[r²SCAN] BeN4Si2Zn (I-4): highest longitudinal piezoelectric constant e = 0.19 C/m², effective d_33 along the optimum direction = 0.5 pC/N, maximum shear piezoelectric charge constant = 1.0 pC/N, magnitude of the hydrostatic piezoelectric strain constant = 0.0 pC/N, longitudinal g_max = 6.9 mV m/N, max. thickness-mode k² = 0.1 %
[r²SCAN] BCaGaO4 (Ccc2): highest longitudinal piezoelectric constant e = 0.27 C/m², effective d_33 along the optimum direction = 4.4 pC/N, maximum shear piezoelectric charge constant = 7.9 pC/N, magnitude of the hydrostatic piezoelectric strain constant = 3.2 pC/N, longitudinal g_max = 75.8 mV m/N, max. thickness-mode k² = 1.1 %
[r²SCAN] LaO6SbTi (P312): highest longitudinal piezoelectric constant e = 0.15 C/m², effective d_33 along the optimum direction = 0.2 pC/N, maximum shear piezoelectric charge constant = 4.9 pC/N, magnitude of the hydrostatic piezoelectric strain constant = 0.0 pC/N, longitudinal g_max = 0.8 mV m/N, max. thickness-mode k² = 0.0 %
[r2SCAN+rVV10 and r2SCAN] silicon monotelluride (C2): highest longitudinal piezoelectric constant e = 0.54 C/m², magnitude of the hydrostatic piezoelectric strain constant = 12.8 pC/N, max. thickness-mode k² = 4.6 %, maximum e_31,f = 0.77 C/m²
[r²SCAN] wittichenite-type Cu3S3Sb: highest longitudinal piezoelectric constant e = 0.20 C/m², effective d_33 along the optimum direction = 5.0 pC/N, maximum shear piezoelectric charge constant = 11.3 pC/N, magnitude of the hydrostatic piezoelectric strain constant = 0.0 pC/N, longitudinal g_max = 47.3 mV m/N, max. thickness-mode k² = 0.5 %
[r2SCAN+rVV10 and r2SCAN] Br7STa3 (Cm): highest longitudinal piezoelectric constant e = 0.20 C/m², effective d_33 along the optimum direction = 6.1 pC/N, maximum shear piezoelectric charge constant = 6.8 pC/N, magnitude of the hydrostatic piezoelectric strain constant = 4.6 pC/N, longitudinal g_max = 142 mV m/N, max. thickness-mode k² = 2.7 %
[r²SCAN] Y2MgSnO6 (R3): highest longitudinal piezoelectric constant e = 1.96 C/m², effective d_33 along the optimum direction = 13.0 pC/N, maximum shear piezoelectric charge constant = 10.2 pC/N, magnitude of the hydrostatic piezoelectric strain constant = 11.6 pC/N, longitudinal g_max = 86.7 mV m/N, max. thickness-mode k² = 16.1 %
[r²SCAN] Al5P3S3 (Pmm2): highest longitudinal piezoelectric constant e = 0.22 C/m², effective d_33 along the optimum direction = 2.9 pC/N, maximum shear piezoelectric charge constant = 7.0 pC/N, magnitude of the hydrostatic piezoelectric strain constant = 0.3 pC/N, longitudinal g_max = 41.2 mV m/N, max. thickness-mode k² = 0.6 %
[r2SCAN+U and HSE06] Cu8Fe2O21P4 (C2): highest longitudinal piezoelectric constant e = 0.19 C/m², effective d_33 along the optimum direction = 1.5 pC/N, maximum shear piezoelectric charge constant = 2.8 pC/N, magnitude of the hydrostatic piezoelectric strain constant = 1.0 pC/N, longitudinal g_max = 14.0 mV m/N, max. thickness-mode k² = 0.2 %
[r²SCAN] SrAl2Sb2O7 (R32): highest longitudinal piezoelectric constant e = 0.18 C/m², effective d_33 along the optimum direction = 2.7 pC/N, maximum shear piezoelectric charge constant = 5.6 pC/N, magnitude of the hydrostatic piezoelectric strain constant = 0.0 pC/N, longitudinal g_max = 33.8 mV m/N, max. thickness-mode k² = 0.3 %
[r²SCAN] Cu2ZnSiSe2S2 (Fmm2): highest longitudinal piezoelectric constant e = 0.16 C/m², effective d_33 along the optimum direction = 1.6 pC/N, maximum shear piezoelectric charge constant = 1.8 pC/N, magnitude of the hydrostatic piezoelectric strain constant = 1.3 pC/N, longitudinal g_max = 19.1 mV m/N, max. thickness-mode k² = 0.3 %
[r²SCAN] InN4PZn2 (Pmn2_1): highest longitudinal piezoelectric constant e = 0.93 C/m², effective d_33 along the optimum direction = 3.9 pC/N, maximum shear piezoelectric charge constant = 6.6 pC/N, magnitude of the hydrostatic piezoelectric strain constant = 0.5 pC/N, longitudinal g_max = 36.7 mV m/N, max. thickness-mode k² = 2.4 %
[r²SCAN] RhTeY (F-43m): highest longitudinal piezoelectric constant e = 0.13 C/m², effective d_33 along the optimum direction = 1.4 pC/N, maximum shear piezoelectric charge constant = 2.4 pC/N, magnitude of the hydrostatic piezoelectric strain constant = 0.0 pC/N, longitudinal g_max = 8.2 mV m/N, max. thickness-mode k² = 0.1 %
[r2SCAN+rVV10 and r2SCAN] chalcopyrite As2MgSn: highest longitudinal piezoelectric constant e = 0.08 C/m², effective d_33 along the optimum direction = 1.2 pC/N, maximum shear piezoelectric charge constant = 2.4 pC/N, magnitude of the hydrostatic piezoelectric strain constant = 0.0 pC/N, longitudinal g_max = 11.7 mV m/N, max. thickness-mode k² = 0.1 %
[r2SCAN and HSE06] AsO6Sr3 (Cmc2_1): highest longitudinal piezoelectric constant e = 0.38 C/m², effective d_33 along the optimum direction = 3.1 pC/N, maximum shear piezoelectric charge constant = 3.7 pC/N, magnitude of the hydrostatic piezoelectric strain constant = 4.8 pC/N, longitudinal g_max = 31.5 mV m/N, max. thickness-mode k² = 1.1 %
[r2SCAN+rVV10 and r2SCAN] AsCaLaS (R3m): highest longitudinal piezoelectric constant e = 0.06 C/m², effective d_33 along the optimum direction = 1.7 pC/N, maximum shear piezoelectric charge constant = 2.5 pC/N, magnitude of the hydrostatic piezoelectric strain constant = 0.8 pC/N, longitudinal g_max = 11.5 mV m/N, max. thickness-mode k² = 0.0 %
[r2SCAN+rVV10 and r2SCAN] Cs3BiSe3 (P213): highest longitudinal piezoelectric constant e = 0.01 C/m², effective d_33 along the optimum direction = 1.0 pC/N, maximum shear piezoelectric charge constant = 1.7 pC/N, magnitude of the hydrostatic piezoelectric strain constant = 0.0 pC/N, longitudinal g_max = 14.6 mV m/N, max. thickness-mode k² = 0.0 %
[r2SCAN+rVV10 and r2SCAN] HgCd3S4 (Pmn21): highest longitudinal piezoelectric constant e = 0.54 C/m², effective d_33 along the optimum direction = 12.3 pC/N, maximum shear piezoelectric charge constant = 19.7 pC/N, magnitude of the hydrostatic piezoelectric strain constant = 0.7 pC/N, longitudinal g_max = 113 mV m/N, max. thickness-mode k² = 3.0 %
[r²SCAN] Ca8N4S (F-43m): highest longitudinal piezoelectric constant e = 0.54 C/m², effective d_33 along the optimum direction = 9.8 pC/N, maximum shear piezoelectric charge constant = 16.9 pC/N, magnitude of the hydrostatic piezoelectric strain constant = 0.0 pC/N, longitudinal g_max = 68.7 mV m/N, max. thickness-mode k² = 2.3 %
[r²SCAN] AlPd2SbZr2 (I-42d): highest longitudinal piezoelectric constant e = 0.33 C/m², effective d_33 along the optimum direction = 2.4 pC/N, maximum shear piezoelectric charge constant = 4.4 pC/N, magnitude of the hydrostatic piezoelectric strain constant = 0.0 pC/N, longitudinal g_max = 11.6 mV m/N, max. thickness-mode k² = 0.2 %
[r2SCAN+U and HSE06] Ca3O12SrV4 (Pm): highest longitudinal piezoelectric constant e = 1.92 C/m², effective d_33 along the optimum direction = 7.6 pC/N, maximum shear piezoelectric charge constant = 11.9 pC/N, magnitude of the hydrostatic piezoelectric strain constant = 3.1 pC/N, longitudinal g_max = 12.6 mV m/N, max. thickness-mode k² = 1.9 %